## CaInN (space group P4/nmm)
GGA-PBEsol results
standard entropy at 298.15 K: 86.85 J/(mol K)

## Ag3Al (space group P-6m2)
GGA-PBEsol results
standard entropy at 298.15 K: 152.52 J/(mol K)

## NiAs-type IrSb
PET-OMAD-S (machine-learned potential) results
standard entropy at 298.15 K: 79.86 J/(mol K)

## Hf2 O1 (space group P-3m1, #164)
PET-OMAD-S (machine-learned potential) results
standard entropy at 298.15 K: 94.05 J/(mol K)

## Ag1 Cu2 Ga1 (space group P-6m2, #187)
GGA-PBEsol results
standard entropy at 298.15 K: 152.16 J/(mol K)

## Ca2 Cd1 O3 (space group P-3m1, #164)
GGA-PBEsol results
standard entropy at 298.15 K: 136.92 J/(mol K)

## Ag2 S2 Sr1 (space group P-3m1, #164)
PET-OMAD-S (machine-learned potential) results
standard entropy at 298.15 K: 202.50 J/(mol K)

## OsB (osmium monoboride) (space group P-6m2, #187)
r²SCAN results
standard entropy at 298.15 K: 36.10 J/(mol K)

## N2 Sr1 Zr1 (space group R-3m, #166)
r²SCAN results
standard entropy at 298.15 K: 88.60 J/(mol K)

## Ca1 Pb1 S1 Se1 (space group R3m, #160)
GGA-PBEsol results
standard entropy at 298.15 K: 157.92 J/(mol K)

## Lu1 Mg1 N1 O1 (space group P4/mmm, #123)
GGA-PBEsol results
standard entropy at 298.15 K: 87.04 J/(mol K)

## O1 Se1 Zr1 (space group P4/nmm, #129)
GGA-PBEsol results
standard entropy at 298.15 K: 71.52 J/(mol K)

## Cu1 Pd1 Sb2 (space group P-3m1, #164)
GGA-PBEsol results
standard entropy at 298.15 K: 164.48 J/(mol K)

## Ir1 Mo1 (space group P4/mmm, #123)
PET-OMAD-S (machine-learned potential) results
standard entropy at 298.15 K: 68.30 J/(mol K)

## Au1 In1 S2 (space group R-3m, #166)
GGA-PBEsol results
standard entropy at 298.15 K: 147.04 J/(mol K)

## CoTe (cobalt(II) telluride) (space group P63/mmc, #194)
GGA-PBEsol results
standard entropy at 298.15 K: 71.16 J/(mol K)

## Mo2 Nb1 W1 (space group P4/mmm, #123)
GGA-PBEsol results
standard entropy at 298.15 K: 117.76 J/(mol K)

## As1 Cd1 Ga1 S1 (space group R3m, #160)
PET-OMAD-S (machine-learned potential) results
standard entropy at 298.15 K: 139.04 J/(mol K)

## Sb1 Sc2 Se1 (space group P4/mmm, #123)
PET-OMAD-S (machine-learned potential) results
standard entropy at 298.15 K: 136.24 J/(mol K)

## ordered Ba0.5Ca0.5Se (space group R-3m, #166)
r²SCAN results
standard entropy at 298.15 K: 80.62 J/(mol K)

## Ag2 Al3 La1 (space group P6/mmm, #191)
GGA-PBEsol results
standard entropy at 298.15 K: 205.98 J/(mol K)

## CaO (calcium oxide) (space group P63/mmc, #194)
r²SCAN results
standard entropy at 298.15 K: 40.00 J/(mol K)
lab value: CaO (cubic, Fm-3m): standard entropy = 9.5 cal/(mol K)

## InSiP (space group R3m)
r²SCAN results
standard entropy at 298.15 K: 80.97 J/(mol K)

## CaScSe2 (space group P4/mmm)
PET-OMAD-S (machine-learned potential) results
standard entropy at 298.15 K: 132.48 J/(mol K)